{"compound": "Pd4Ag2ZnCd", "space_group": "P4/mmm", "method": "rMS-RPBEl", "conventional cell volume [Å³]": 126.1, "number of formula units Z": 1, "volume per atom [Å³]": 15.76}
{"compound": "K2Li2SSe", "space_group": "P4mm", "method": "DFT-HSE06", "conventional cell volume [Å³]": 138.0, "number of atoms in the cell": 6}
{"compound": "CsK2Ho(PO4)2", "space_group": "P-3m1", "method": "r²SCAN+rVV10", "conventional cell volume [Å³]": 215.5, "number of formula units Z": 1, "volume per atom [Å³]": 15.39}
{"compound": "inverse Heusler Mn2CoSi", "method": "WC", "conventional cell volume [Å³]": 171.6, "number of atoms in the cell": 16}
{"compound": "MnIr4Ge6", "space_group": "I-42m", "method": "GAM", "remark": "not the ground state", "conventional cell volume (22 atoms) [Å³]": 392.9}
{"compound": "epsilon-indium monoselenide", "method": "CHGNet 0.3.0+D3(BJ) (machine-learned potential)", "conventional cell volume (8 atoms) [Å³]": 232.8, "volume per atom [Å³]": 29.10}
{"compound": "β-cristobalite silica", "space_group": "I-42d", "method": "rigid-ion Morse (force field)", "remark": "doubtful", "conventional cell volume (12 atoms) [Å³]": 204.1}
{"compound": "zinc-blende aluminum antimonide", "method": "DFT-PBEsol", "remark": "doubtful", "conventional cell volume [Å³]": 234.8, "number of formula units Z": 4}